DFT results

Within DFT (r2SCAN), BaCu2SnS4 in P3_121, no. 152 is found to have a single-axis rms displacement u_rms (Ba, 0 K) of 0.041 Å, a single-axis rms displacement u_rms (Cu, 0 K) of 0.054 Å, a single-axis rms displacement u_rms (Sn, 0 K) of 0.038 Å and a single-axis rms displacement u_rms (S, 0 K) of 0.053 Å.

Within r2SCAN+rVV10, Na2LiY3Se6 in C2/m, no. 12 is found to have a single-axis rms displacement u_rms (Na, 0 K) of 0.070 Å, a single-axis rms displacement u_rms (Li, 0 K) of 0.132 Å, a single-axis rms displacement u_rms (Y, 0 K) of 0.041 Å and a single-axis rms displacement u_rms (Se, 0 K) of 0.043 Å.

Within DFT (r2SCAN), inverse spinel MgGa2O4 in Imma is found to have a single-axis rms displacement u_rms (Mg, 0 K) of 0.046 Å, a single-axis rms displacement u_rms (Ga, 0 K) of 0.035 Å and a single-axis rms displacement u_rms (O, 0 K) of 0.050 Å.

Within DFT (r2SCAN), Ti7VN8 in Fm-3m is found to have a single-axis rms displacement u_rms (Ti, 0 K) of 0.039 Å, a single-axis rms displacement u_rms (V, 0 K) of 0.039 Å and a single-axis rms displacement u_rms (N, 0 K) of 0.049 Å.

Within r2SCAN+U, BaCr2O4 in Pmmn is found to have a single-axis rms displacement u_rms (Ba, 0 K) of 0.037 Å, a single-axis rms displacement u_rms (Cr, 0 K) of 0.036 Å and a single-axis rms displacement u_rms (O, 0 K) of 0.052 Å.

Na2NiO2 in Cmc2_1, no. 36 was studied in r2SCAN+U, where its single-axis rms displacement u_rms (Na, 0 K) equals 0.062 Å, its single-axis rms displacement u_rms (Ni, 0 K) equals 0.038 Å and its single-axis rms displacement u_rms (O, 0 K) equals 0.057 Å.

Ba2GeO4 in Pnma, no. 62 was studied in DFT (r2SCAN), where its single-axis rms displacement u_rms (Ba, 0 K) equals 0.041 Å, its single-axis rms displacement u_rms (Ge, 0 K) equals 0.038 Å and its single-axis rms displacement u_rms (O, 0 K) equals 0.064 Å.

Na4Al3Ge3O12Br sodalite was studied in DFT (r2SCAN), where its single-axis rms displacement u_rms (Na, 0 K) equals 0.069 Å, its single-axis rms displacement u_rms (Al, 0 K) equals 0.045 Å, its single-axis rms displacement u_rms (Ge, 0 K) equals 0.037 Å, its single-axis rms displacement u_rms (O, 0 K) equals 0.061 Å and its single-axis rms displacement u_rms (Br, 0 K) equals 0.058 Å.